DFT results

GAM predicts that Al₄GaP₅ in No. 160 has a volume of the conventional unit cell (hexagonal axes) of 615.8 Å³ and a number of formula units Z of 3. r²SCAN+rVV10 gives SnNaK in No. 194 a volume of the conventional unit cell (Z = 2) of 186.6 Å³. r2SCAN predicts that Nb5Mo3 in P4/mmm has a volume of the conventional unit cell of 136.0 Å³ and a number of atoms in the cell of 8. r2SCAN gives BiPd₆Ca in No. 123 a volume of the conventional unit cell (Z = 1) of 137.0 Å³.